[MACE-MPA-0 (machine-learned potential)] As2Mg6Mn (#190) (remark: not the ground state): conventional cell volume (Z = 2) = 362.1 Å³, volume per atom = 20.12 Å³
[RPBE] Os2Si3 (#60): unit-cell volume (40 atoms) = 576.8 Å³
[r2SCAN] Br2Cl2Cs2Pt (#25): unit cell volume = 278.9 Å³, number of atoms in the cell = 7
[PBE] Cl9K3Mo2 (#146): volume of the unit cell (hexagonal axes, 42 atoms) = 1182 Å³, volume per atom = 28.14 Å³